| formula | space group | case | functional | result |
|---|---|---|---|---|
| CoRuP | No. 216 | - | DFT-r2SCAN | interband ε2 (0.5 eV) 108; interband ε2 (0.75 eV) 52; interband ε2 (1 eV) 28; interband ε2 (1.25 eV) 18; interband ε2 (1.5 eV) 17; interband ε2 (2 eV) 16 |
| CsMgMnBi2 | No. 131 | double counting: fixed, kelvin: 600 | PBEsol+DMFT at 600 K with a fixed double counting | magnetic ions' share of the states at the poorer edge of the gap by DMFT, taken as 0 if there is no gap or a wide band sets it 0.00 % |